Simulation summary

At the r2SCAN + SOC level, MoMn3Ga2C2 (space group P3m1) shows a local orbital moment on Mo for spin quantisation along the c axis of -0.001 μ_B and an orbital moment per Mo atom (M ∥ a) of -0.003 μ_B. At the r2SCAN level, GdBiV₂O₈ (space group I4̄m2, no. 119) shows a VB effective density of states at 300 K of 8.2e+19 per cm³, an energy separation to the next valence band of the same spin of 0.48 eV and an absolute VBM↑–VBM↓ separation of 0.01 eV. At the r2SCAN shifted to the HSE06 gap level, K3(S2O7)(HSO4) (space group P21/c) shows a direct-transition absorption onset at α = 1 × 10⁴ cm⁻¹ of 8.57 eV, a calculated absorption onset energy minus bandgap of 1.25 eV, a direct-transition absorption onset at α = 10 × 10⁴ cm⁻¹ of 9.32 eV, a direct contribution to the absorption coefficient at 589 nm of 0.00 per μm and a theoretical maximum power conversion efficiency of a 0.5 μm thick solar cell from direct absorption of 0.0 %. According to r2SCAN, NbRuRhSn (space group I4̄m2, no. 119) has a Nb 4d projected DOS at the Fermi level (states/eV per Nb atom) of 0.62, a Ru 4d projected DOS at the Fermi level (states/eV per Ru atom) of 0.32, a Rh 4d projected DOS at the Fermi level (states/eV per Rh atom) of 0.33, a Sn 5s projected DOS at the Fermi level (states/eV per Sn atom) of 0.006 and a Sn 5p projected DOS at the Fermi level (states/eV per Sn atom) of 0.11. At the r2SCAN level, Ca₂ZnSiTe (space group P6₃/mmc, no. 194) (temperature: 300) (remark: without scattering by electrons) shows a largest principal value of the r2SCAN BTE lattice thermal conductivity tensor at 300 K of 4.77 W m⁻¹ K⁻¹, a κL (avg., isotopically pure, 300 K, r2SCAN-BTE) of 4.43 W m⁻¹ K⁻¹, a κph,a (300 K, r2SCAN BTE) of 4.77 W m⁻¹ K⁻¹, a κ_lat,b (300 K, BTE, r2SCAN) of 4.77 W m⁻¹ K⁻¹ and a lattice thermal conductivity κL in the c direction at 300 K from the phonon BTE with the r2SCAN functional of 3.19 W m⁻¹ K⁻¹. At the r2SCAN+rVV10 level, MgCd2Se3 (space group Imm2) shows a Cd 4d orbital occupancy per atom of 10, an occupied Cd 4d band center relative to the valence band maximum of -7.64 eV, a Se 4p orbital occupancy per atom of 5.3 and an occupied Se 4p band center relative to the valence band maximum of -1.80 eV. At the r2SCAN level, Ta₂NbRu (space group P4/mmm, no. 123) (remark: metallic, and in good metals electrons carry most of the heat) shows a bulk modulus divided by modulus of rigidity of 2.37, a longitudinal acoustic velocity of 5.12 km s⁻¹, a vt of 2.66 km s⁻¹, a mean sound speed of 2.98 km s⁻¹, a θD of 347 K and a minimum lattice thermal conductivity κ_min of 0.89 W m⁻¹ K⁻¹. At the r2SCAN+U+rVV10 level, CeFe₂Br₈ (space group C2/m, no. 12) shows a zz component of the Fe electric-field-gradient tensor in its principal axis system of 13.2 ×10²¹ V/m² and an iron electric field gradient (EFG) asymmetry parameter of 0.32. According to HSE06, the (Hf_{Zr} + Mg_{Zr}) complex in monoclinic ZrO₂ has a binding energy Eb (isolated defects minus complex) for Fermi energy at mid-gap of 0.03 eV, a binding energy Eb (isolated defects minus complex) for Fermi energy at the conduction band edge of 0.03 eV and a binding energy Eb (isolated defects minus complex) for neutral pair from neutral constituents of 0.00 eV. According to r2SCAN, Pt₂AlSn₄ (space group R3̄m, no. 166) has a N(EF) with SOC of 0.23 per eV per atom. According to PBEsol, Al₃BN₂P₂ (space group P4̄m2, no. 115) has a formation energy of -0.77 eV per atom. According to r2SCAN+rVV10, Ima2 Ba2In2O5(100) on C2/m Ga2O3(100), fit 2 has a shortest nearest-neighbor distance across the interface of 1.79 angstrom. According to a dielectric-dependent hybrid + SOC, the BiScO₃/PbZr₀.₂₅Sn₀.₇₅O₃ interface, strained to KTaO₃ (001) (remark: this method failed a lab check: barrier for electrons) has a conduction-band edge of PbZr₀.₂₅Sn₀.₇₅O₃ above that of BiScO₃ of -0.550 eV. At the PBEsol level, Cu₂HgSnS₄ (space group I4̄2m, no. 121) (ε_biax = +1.5% in the (001) plane, all other strains zero) shows a min. optical phonon freq. at Γ (imag. as negative) of 47.18 cm^-1. At the r2SCAN level, La₂ScIn (space group I4/mmm, no. 139) shows a worst-axis ρ0λ of 19.0 ×10⁻¹⁶ Ω m². At the r2SCAN shifted to the HSE06 gap level, RaUSi₂O₈ (space group Cmcm, no. 63) shows a n(0) of 1.73, an electronic contribution to the dielectric constant of 3.01, a refractive index at a wavelength of 589 nm of 1.76, a long-wavelength Δn of 0.093, an optical birefringence at 589 nm of 0.093 and an Abbe coefficient of 48.